First-principles data

| crystal | symmetry | theory | remark | result | experimental value |
|---|---|---|---|---|---|
| Cl₃Er₂N | C2/m, monoclinic | r2SCAN+rVV10 | 4f levels left out | hull distance 0.0 meV per atom; calculated density 5.88 g/cc | - |
| AgBr₆Na₂Y | R3, rhombohedral | r2SCAN+rVV10 | - | hull distance 16 meV per atom; cohesive energy (E_coh) 3.51 eV atom⁻¹; calculated density 4.11 g/cc | - |
| N₂O₂Pt | R3̄m, rhombohedral | r2SCAN+rVV10 | - | hull distance 73 meV per atom; cohesive energy (E_coh) 4.63 eV atom⁻¹; calculated density 6.33 g/cc; ΔHf (incl. SOC) -0.365 eV atom⁻¹ | - |
| CaRhTeO6 | P312 | r²SCAN | - | hull distance 15 meV per atom; cohesive energy (E_coh) 4.59 eV atom⁻¹; calculated density 5.22 g/cc; ΔHf (incl. SOC) -1.606 eV atom⁻¹ | - |
| As₃KSn₃ | Pnma, orthorhombic | r2SCAN+rVV10 | - | hull distance 0.0 meV per atom; cohesive energy (E_coh) 3.25 eV atom⁻¹; calculated density 5.08 g/cc; ΔHf (incl. SOC) -0.319 eV atom⁻¹ | - |
| kyanite (Al2SiO5) | P-1 | r²SCAN | - | hull distance 0.0 meV per atom; cohesive energy (E_coh) 6.46 eV atom⁻¹; calculated density 3.67 g/cc | density = 3.59 g/cm³ (kyanite, given as specific gravity) |
| Ca2NiWO6 | C2/m | r2SCAN+U | - | hull distance 21 meV per atom; calculated density 6.01 g/cc | - |
| FeMg₃O₄ | P1̄, triclinic | r2SCAN+U | - | hull distance 14 meV per atom; calculated density 4.19 g/cc | - |
| Cs₂Po₄Pt₃ | Fmmm, orthorhombic | r2SCAN+rVV10 | - | hull distance 28 meV per atom; cohesive energy (E_coh) 3.82 eV atom⁻¹; calculated density 8.95 g/cc; ΔHf (incl. SOC) -0.387 eV atom⁻¹ | - |
| SrAu2SiSe4 | I222 | r2SCAN+rVV10 | - | hull distance 49 meV per atom; cohesive energy (E_coh) 3.92 eV atom⁻¹; calculated density 6.62 g/cc; ΔHf (incl. SOC) -0.761 eV atom⁻¹ | - |
| CaP₂Pb₂ | P6₃/mmc, hexagonal | r2SCAN+rVV10 | - | hull distance 32 meV per atom; cohesive energy (E_coh) 3.69 eV atom⁻¹; calculated density 5.79 g/cc; ΔHf (incl. SOC) -0.540 eV atom⁻¹ | - |
| (NH₄)₂Fe₃(P₂O₇)₂·2H₂O | P2₁/c, monoclinic | r2SCAN+U+rVV10 | - | hull distance 0.0 meV per atom; calculated density 2.81 g/cc | - |
| Br₄F₂PuRb₂ | C2/m, monoclinic | r2SCAN+rVV10 | - | hull distance 54 meV per atom; cohesive energy (E_coh) 3.86 eV atom⁻¹; calculated density 4.82 g/cc; ΔHf (incl. SOC) -2.421 eV atom⁻¹ | - |
| LiBaScBr6 | P-31c | r2SCAN+rVV10 | - | hull distance 50 meV per atom; cohesive energy (E_coh) 3.94 eV atom⁻¹; calculated density 3.87 g/cc | - |
| GdAlO3 | R-3c | r²SCAN | - | hull distance 10 meV per atom; cohesive energy (E_coh) 6.80 eV atom⁻¹; calculated density 7.49 g/cc | GdAlO3 (perovskite, Pnma): density = 7.44 g/cm³ |
| Ca₂O₆RuY | P2₁/c, monoclinic | r²SCAN | - | hull distance 8 meV per atom; cohesive energy (E_coh) 5.89 eV atom⁻¹; calculated density 4.78 g/cc | - |
| CsMn₃O₆ | C2, monoclinic | r2SCAN+U | - | hull distance 0.0 meV per atom; calculated density 4.19 g/cc | - |
| AuO₄Sb | C2/c, monoclinic | r²SCAN | - | hull distance 88 meV per atom; cohesive energy (E_coh) 3.69 eV atom⁻¹; calculated density 6.39 g/cc; ΔHf (incl. SOC) -0.805 eV atom⁻¹ | - |
| SrPdF5 | C2/c | r²SCAN | - | hull distance 27 meV per atom; cohesive energy (E_coh) 4.13 eV atom⁻¹; calculated density 4.05 g/cc | - |
| BaCa₂MnSe₄ | Cmcm, orthorhombic | r2SCAN+rVV10 | - | hull distance 34 meV per atom; cohesive energy (E_coh) 4.59 eV atom⁻¹; calculated density 4.46 g/cc | - |
| CdCl₆NaV | P3̄1c, trigonal | r2SCAN+U+rVV10 | - | hull distance 7 meV per atom; calculated density 3.11 g/cc | - |
| C7H7ClO2S | P21/c | r2SCAN+rVV10 | - | hull distance 286 meV per atom; cohesive energy (E_coh) 4.67 eV atom⁻¹; calculated density 1.67 g/cc | - |
| FNa₃Se | Pm3̄m, cubic | r²SCAN | - | hull distance 17 meV per atom; cohesive energy (E_coh) 3.25 eV atom⁻¹; calculated density 3.09 g/cc | - |
| SSe₂Tl₆ | C2/m, monoclinic | r2SCAN+rVV10 | - | hull distance 3 meV per atom; cohesive energy (E_coh) 2.93 eV atom⁻¹; calculated density 8.66 g/cc; ΔHf (incl. SOC) -0.353 eV atom⁻¹ | - |
| CaF₆RhTl | Imma, orthorhombic | r²SCAN | - | hull distance 65 meV per atom; cohesive energy (E_coh) 4.27 eV atom⁻¹; calculated density 4.73 g/cc; ΔHf (incl. SOC) -2.595 eV atom⁻¹ | - |
| F₆NpRbTl | P3̄1c, trigonal | r²SCAN | - | hull distance 60 meV per atom; cohesive energy (E_coh) 4.69 eV atom⁻¹; calculated density 5.63 g/cc; ΔHf (incl. SOC) -3.286 eV atom⁻¹ | - |
| GdO₆OsSr₂ | P2₁/c, monoclinic | r²SCAN | - | hull distance 0.0 meV per atom; cohesive energy (E_coh) 5.98 eV atom⁻¹; calculated density 7.30 g/cc; ΔHf (incl. SOC) -2.705 eV atom⁻¹ | - |
| As₄Sn₂Sr₃ | C2/c, monoclinic | r2SCAN+rVV10 | - | hull distance 112 meV per atom; cohesive energy (E_coh) 3.65 eV atom⁻¹; calculated density 4.86 g/cc; ΔHf (incl. SOC) -0.875 eV atom⁻¹ | - |
| SrUP2S8 | P42/mbc | r2SCAN+rVV10 | - | hull distance 0.0 meV per atom; cohesive energy (E_coh) 4.42 eV atom⁻¹; calculated density 3.68 g/cc; ΔHf (incl. SOC) -1.111 eV atom⁻¹ | - |
| CrGaO₆V₂ | R3, rhombohedral | r2SCAN+U | - | hull distance 32 meV per atom; calculated density 5.33 g/cc | - |
| Cl₂PtS₆ | P1̄, triclinic | r2SCAN+rVV10 | - | hull distance 63 meV per atom; cohesive energy (E_coh) 3.25 eV atom⁻¹; calculated density 3.70 g/cc; ΔHf (incl. SOC) -0.220 eV atom⁻¹ | - |
| α-Mg3Bi2 | P-3m1 | r2SCAN+rVV10 | - | hull distance 0.0 meV per atom; cohesive energy (E_coh) 2.42 eV atom⁻¹; calculated density 5.91 g/cc; ΔHf (incl. SOC) -0.283 eV atom⁻¹ | density = 5.945 g/cm³ (298 K), formation enthalpy = -36.5 kcal/mol, or -0.317 eV/atom |